Computed values

| Crystal | Symmetry | Theory | Result |
|---|---|---|---|
| CoSc2TiO6 | R3, No. 146 | r2SCAN+U | maximum integrated spin magnetization within an atomic sphere 2.57 μB |
| Ba2BiRuO6 | Fm-3m, No. 225 | DFT (r2SCAN) | maximum integrated spin magnetization within an atomic sphere 1.64 μB |
| In2Cr2TiS6 | C2/m, No. 12 | DFT (r2SCAN) | maximum integrated spin magnetization within an atomic sphere 2.71 μB |
| CuV2(NH3)2O6 | P2/c | r2SCAN+U | maximum integrated spin magnetization within an atomic sphere 0.69 μB; avg. spin splitting (VBM − 1 eV to VBM) 0.029 eV; mean spin splitting ⟨ΔEs⟩ of the empty bands (lowest 1 eV) 0.011 eV |
| C5H9GdN2O8 | C222_1, No. 20 | r2SCAN+rVV10 | maximum integrated spin magnetization within an atomic sphere 6.87 μB; avg. spin splitting (VBM − 1 eV to VBM) 0.006 eV; mean spin splitting ⟨ΔEs⟩ of the empty bands (lowest 1 eV) 0.006 eV; total energy of the lowest non-AM ordering minus that of the lowest AM ordering 0.0 meV per magnetic atom |
| La4GaGe3 | Pmm2 | DFT (r2SCAN) | maximum integrated spin magnetization within an atomic sphere 0.18 μB |
| Gd3NbO4S3 | Pna2_1, No. 33 | DFT (r2SCAN) | maximum integrated spin magnetization within an atomic sphere 6.88 μB; avg. spin splitting (VBM − 1 eV to VBM) 0.007 eV; mean spin splitting ⟨ΔEs⟩ of the empty bands (lowest 1 eV) 0.002 eV; total energy of the lowest non-AM ordering minus that of the lowest AM ordering 0.1 meV per magnetic atom |